Within Boltzmann equation in the hybrid HSE06, SnGeSi$_{4}$ (R$\bar{3}$m) (temperature: 300) is found to have a mean width of the phonons, as a share of their frequency, in HSE06 at 300 K of 0.3 % and a share of the lattice thermal conductivity that is tunnelling between modes at 300 K by the Boltzmann equation in HSE06 of 0.53 %.